First-principles data

Crystal	Space group	System	Method	Nearest-neighbor distance averaged over all atoms [Å]	Slab thickness between the outermost nuclei [Å]	Minimum atomic pair distance r_min [Å]
Ge₅S₂SeTe₂	Cm, monoclinic	(010) surface, 5.9 Å thick film	PBEsol	2.476	4.120	2.206